Calculated properties

crystal, symmetry, case, theory, remark, result
Au2SbAsS4, P1, "-3% biaxial strain in the (010) plane, other dimensions held", WC, -, calculated minimum direct band gap 1.346 eV
MgAu2Bi, P4/mmm, -, r2SCAN meta-GGA, -, Drude plasma energy ħΩ_p 6.73 eV; square root of the mean-square Fermi velocity 10.9 ×10⁵ m/s; ρ·λ 12.5 ×10⁻¹⁶ Ω m²; lowest free-carrier plasma energy 6.52 eV; maximum plasma frequency 6.83 eV; figure of merit ρλ along the optimal transport axis 12.0 ×10⁻¹⁶ Ω m²
Y3In3TiTe8, R-3m, -, r2SCAN+rVV10, -, average vibrational frequency of the yttrium atoms 130 1/cm; average vibrational frequency of the indium atoms 65 1/cm; average vibrational frequency of the titanium atoms 165 1/cm; average vibrational frequency of the tellurium atoms 95 1/cm
LaP5, P21/m, n-type carriers, r2SCAN with spin–orbit coupling, "The undoped crystal's own electrons and holes change the coefficient by 10 μV/K or more up to 10¹⁸ per cm³ at 300 K, up to 10¹⁹ at 600 K and up to 10²⁰ at 900 K, and the second set's often at heavier doping and lower temperature too. Those values hang on the gap, and on giving electrons and holes the same relaxation time. r2SCAN usually makes a gap too narrow. HSE06 gives these bands a gap of 0.61 eV", thermopower at 900 K for a doping level of 1e+18 cm⁻³ -48 uV/K; thermopower at 900 K for a doping level of 1e+19 cm⁻³ -95 uV/K; thermopower at 900 K for a doping level of 1e+20 cm⁻³ -230 uV/K; thermopower at 900 K for a doping level of 1e+21 cm⁻³ -90 uV/K
TiNH, F-43m, +1.5% shear strain between [001] and [110], r2SCAN meta-GGA, -, lowest zone-center optical phonon frequency (negative if imaginary) 144.2 1/cm
C6H16FeN2O6P2, P-1, -, r2SCAN+rVV10, -, "2p-projected electron count per N site in the occupied bands 3.0; nitrogen 2p band centre (filled states only, valence band top at zero) -6.15 eV; 1s-projected electron count per H site in the occupied bands 0.5; hydrogen 1s band centre (filled states only, valence band top at zero) -6.35 eV; 3d-projected electron count per Fe site in the occupied bands 6.7; iron 3d band centre (filled states only, valence band top at zero) -1.61 eV"
BaS2, C2/c, -, r2SCAN meta-GGA, -, shear modulus 14 GPa; Young's modulus 38 GPa
W3Zr/amorphous zirconia, -, -, r2SCAN meta-GGA, a learned potential made the glass, "Φ_m,vac (separated metal slab) 3.643 eV; rigid work of separation 3.571 J/m^2"
BiInS3, Pnma, Sn at the Bi position, r2SCAN+rVV10 with HSE06 band edges, further charges may be stable, ZPL of the conduction-band-to-defect transition (initial charge state 0) 1.16 eV; structural relaxation energy after a defect of charge 0 captures an electron 0.42 eV; mean phonon energy ħω for electron capture at q = 0 27 meV; lower bound to the Huang-Rhys S factor for electron capture at a centre in charge state 0 15.2; classical energy barrier to non-radiative electron capture by the defect in charge state 0 0.33 eV; luminescence peak if a centre of charge 0 captures an electron radiatively 0.74 eV
CsAg2IrCl8, P-1, -, r2SCAN+rVV10, -, electric field gradient V_zz at Cs 5.81 ×10²¹ V/m²; η_Q(Cs) 0.58; size of the Cs NMR quadrupolar coupling C_Q 0.482 MHz; maximum cesium nuclear quadrupole resonance (NQR) frequency 0.100 MHz
MgNiRuAl, F-43m, -, r2SCAN meta-GGA, -, ΔE_f -0.40 eV atom⁻¹
ZnCN2, R-3m, -, GGA-PBEsol, doubtful: two programs disagree under PBEsol, Tr(κ_L)/3 at 300 K 4.972 W/(m K); in-plane (⊥ c) lattice thermal conductivity at 300 K 3.923 W/(m K); c-axis phonon thermal conductivity κ_ph at T = 300 K 7.071 W/(m K); orientation-averaged phonon thermal conductivity at 300 K for isotopically pure material 5.005 W/(m K)
KCO2N5, P21/c, -, HSE06 hybrid DFT, -, calculated bandgap 4.21 eV
Nb4WMn5, P4/mmm, -, r2SCAN meta-GGA, -, 400–700 nm absorption cross section per volume of a sphere in water in the small-particle limit 7.3 μm²/μm³; 700–1350 nm absorption cross section per volume of a sphere in water in the small-particle limit 2.4 μm²/μm³
K6Hf2TiTe6Cl3, P-31m, -, r2SCAN+rVV10, -, density 4.59 g/cm^3; decomposition energy (negative if stable) 18 meV/atom; cohesive energy per atom 3.85 eV atom⁻¹
PbAlPuO6, P-31c, -, r2SCAN meta-GGA, -, electron effective mass 19.00 m_e